First-principles data

| Formula | Case | Method | Frequency ω at which the normalized cumulative κ$_{L}$ of 100 nm grains reaches 50% [cm⁻¹] | Frequency ω at which the normalized cumulative κ$_{L}$ of 100 nm grains reaches 90% [cm⁻¹] |
|---|---|---|---|---|
| hausmannite (Mn$_{3}$O$_{4}$) | at 300 K | r2SCAN+U | 97 | 334 |